BaCuSe2O8 [P-1] by r2SCAN+U -> Curie Weiss temperature 1.5 K
vanadium(IV) oxyfluoride (VOF2) [P1] by r2SCAN+U -> Curie Weiss temperature 211 K
LiCrW2O8 [C2/c] by r2SCAN+U -> Curie Weiss temperature -3.2 K
GdY2N3 [P-3m1] by r2SCAN -> Curie Weiss temperature 32 K